Computed values

With DFT-r2SCAN, we obtain for Hf6CN2 (P-31m, no. 162) a cell volume (Z = 1) of 141.8 Å³.

Calculations on HfSn2SiO8 (I-4m2, no. 119) with DFT-PBEsol yield a unit-cell volume of 287.1 Å³ and a number of atoms in the cell of 24.

With PBE+D3, we obtain for L12 LaSn3 a unit cell volume of 108.1 Å³, a number of formula units Z of 1 and a volume per atom of 27.03 Å³.

Calculations on Sc5Ti4N7 (P-3m1, no. 164) with DFT-r2SCAN yield a cell volume V (Z = 1) of 189.8 Å³.

With PET-MAD-S 1.6 (machine-learned potential), we obtain for V2Ga (I4/mmm, no. 139) a unit cell volume (Z = 2) of 82.49 Å³.

With DFT-r2SCAN, we obtain for HfTa3Nb2C3 (P3m1, no. 156) a cell volume V of 128.3 Å³ and a number of formula units Z of 1.

With DFT-PBEsol, we obtain for W2AlInS8 (Cm) a cell volume of 454.3 Å³ and a number of formula units Z of 2.

Calculations on GaAlNP (R3m) with WC yield a unit cell volume (hexagonal axes, 12 atoms) of 184.1 Å³.

With PBE+D3(BJ), we obtain for Sb2SSeTe (R3m, no. 160) a conventional cell volume (hexagonal axes) of 402.3 Å³, a number of atoms in the cell of 15 and a volume per atom of 26.82 Å³.

With r2SCAN+rVV10, we obtain for AlSb2Se2Cl4 (P-1, no. 2) a cell volume (36 atoms) of 1043 Å³ and a volume per atom of 28.97 Å³.

Calculations on Cs12Hg11SnSb12Se36 (Cm, no. 8) with HSEsol yield a unit-cell volume (Z = 2) of 4627 Å³.

Calculations on Mg2SiGeAs4 (I-4, no. 82) with WC yield a volume of the unit cell (16 atoms) of 390.1 Å³.

With DFT-r2SCAN, we obtain for Pb3Cd3S2Se4 (P4mm, no. 99) a volume of the unit cell (Z = 1) of 307.3 Å³.

With DFT-r2SCAN, we obtain for ZnAlN (P1, no. 1) a unit cell volume (Z = 26) of 946.9 Å³.

Calculations on InS (Fm-3m, no. 225) with PET-OMat-S (machine-learned potential) yield a unit cell volume of 184.3 Å³ and a number of formula units Z of 4.

Calculations on MoIrAu (P21/m, no. 11) with r2SCAN+rVV10 yield a unit-cell volume of 91.92 Å³, a number of formula units Z of 2 and a volume per atom of 15.32 Å³.

With DFT-r2SCAN, we obtain for HfCr2Al5 (I4/mmm) a unit-cell volume of 250.9 Å³ and a number of formula units Z of 2.

Calculations on TaRhRu (P63/mmc) with DFT-HSE06 yield a unit cell volume of 89.27 Å³ and a number of atoms in the cell of 6.

Calculations on HfGeAs2 (P21/m) with r2SCAN+rVV10 yield a cell volume of 149.5 Å³, a number of atoms in the cell of 8 and a volume per atom of 18.69 Å³.

With r2SCAN+rVV10, we obtain for Sr2ZnMoO6 (P21/c, no. 14) a unit cell volume of 245.8 Å³ and a number of atoms in the cell of 20.

With AM05, we obtain for Ga5NAs4 (I-4m2, no. 119) a unit cell volume (Z = 2) of 400.8 Å³.

With DFT-r2SCAN, we obtain for Na4HClBr2 (P2/m, no. 10) a cell volume V (8 atoms) of 180.6 Å³.

Calculations on Be2ZrO4 (Pba2) with DFT-r2SCAN yield a volume of the unit cell of 243.3 Å³ and a number of atoms in the cell of 28.

Calculations on HfGa (Pnma) with DFT-r2SCAN yield a volume of the unit cell of 147.6 Å³ and a number of atoms in the cell of 8.